DFT results

According to DFT-r2SCAN, CeRhPbH2 (P63/mmc) has an E_form of -0.58 eV atom⁻¹. At the DFT-PBEsol level, As_O (5-fold site) in Sr2ZrO4 (Pbam) (1 in 16) (remark: doubtful) shows a calculated width of the largest electronic gap close to E_F of 1.243 eV. At the DFT-HSE06 level, Li2CuBi (Cmcm) (remark: doubtful) shows a calculated E_gap of 0.21 eV. According to DFT-r2SCAN, Na2SrGeS4 (R3c) has a cohesion energy of 3.84 eV atom⁻¹. At the DFT (LDA) level, Fe substituting for Al (next to 9 Al and 3 Mo) in MoAl5 (R-3c) (10% Fe) shows a D(E) averaged from about 0.4 eV below to about 0.4 eV above E_F of 0.533 states/eV per atom, a spin polarization near the Fermi level of -8.58 %, a total magnetic moment per cell of 1.276 μ_B and a maximum spin magnetic moment on a single atom of 1.111 μ_B. According to r²SCAN+rVV10, potassium sulfate (010) covered by Sr3SnO(110) has a shortest nearest-neighbor distance across the interface of 2.68 angstrom and an interface dipole of 0.537 eV. At the DFT-r2SCAN level, HfTi2PdN (P4/mmm) shows a N 2p electron count per atom (filled states) of 4.1 and a mean energy of the filled nitrogen 2p states measured from the Fermi level of -5.53 eV. According to r²SCAN+rVV10, K2SnBr6 (P4/mnc) has a calculated E_gap of 1.96 eV.